Simulation summary

formula, space group, functional, result
HgBe₃S₃Se, R3m, PET-OMAD-S (machine-learned potential), lowest zone-center optical phonon frequency (negative if imaginary) 36.24 cm⁻¹
La₃AgZn, Cmcm, DFT-r2SCAN, N_5d(EF) of La in states/(eV·La atom) 1.17; N_4f(EF) of La in states/(eV·La atom) 0.10; N_4d(EF) of Ag in states/(eV·Ag atom) 0.10; N_3d(EF) of Zn in states/(eV·Zn atom) 0.014